Computed values

RuTa3 in P4/mmm, no. 123 by HISS => volume 16.7 Å³/atom
rhombohedral NaLuS2(10-14) on kesterite-type Cu2ZnSnS4(001) by r²SCAN+rVV10 => shortest distance across 2.27 Å
Al7La2 in P-3m1, no. 164 by r2SCAN => plasma frequency 3.82 eV, rms Fermi velocity 5.59 ×10⁵ m/s, resistivity times mean free path 21.2 ×10⁻¹⁶ Ω m², lowest plasma frequency 2.94 eV, highest plasma frequency 4.19 eV, resistivity times mean free path along best axis 17.6 ×10⁻¹⁶ Ω m²
IrHfPtO6 in Pmn2_1, no. 31 by r2SCAN => density 10.82 g/cm³, energy above competing phases 29 meV/atom, cohesive energy 5.79 eV/atom, states at Fermi level 0.18 per eV per atom
CaSr3SO3 in Amm2, no. 38 by r2SCAN => energy of formation -2.75 eV/atom
NbBaSbO6 in P-31c, no. 163, Sb vacancy by r²SCAN with HSE06 band edges => transition level above valence band (0/-1) 2.23 eV, transition level below conduction band (0/-1) 1.98 eV, transition level above valence band (-1/-2) 2.68 eV, transition level below conduction band (-1/-2) 1.53 eV, transition level above valence band (-2/-3) 3.21 eV, transition level below conduction band (-2/-3) 1.00 eV
La2SH4 in R-3m, no. 166 by r2SCAN => density 5.063 g/cm³, mean distance to the nearest neighbour 2.454 Å, lattice constant a 4.016 Å, lattice constant c 22.11 Å, mean distance from the La site to its 7 nearest neighbours 2.439 Å
BiLaO3 in R3c, no. 161 by r2SCAN => powder d 6.21 pm/V, largest d with pump and harmonic polarised alike 8.20 pm/V, Miller ratio 0.091 pm/V
MgSrOTe in P6_3mc, no. 186 by PBEsol => lowest optical phonon at the zone centre (negative if imaginary) 52.77 cm⁻¹, mean electronic relative permittivity 5.009, long-wavelength refractive index (mean over directions) 2.238, birefringence (extraordinary less ordinary index) -0.161
CrSbS2 in R-3m, no. 166 by r2SCAN => electrons per atom (filled shells, S 3p) 4.7, band centre from the Fermi level (filled shells, S 3p) -3.81 eV
C14H10IN in Cc, no. 9 by r²SCAN+rVV10 => energy above hull 243 meV/atom, cohesive energy 5.24 eV/atom, density 1.86 g/cm³, formation energy with spin-orbit coupling 0.054 eV/atom
Ni3Ti-type Pt3Hf by r2SCAN => wavelength (dip in reflectance) 480 nm, reflectance (dip in reflectance) 52 %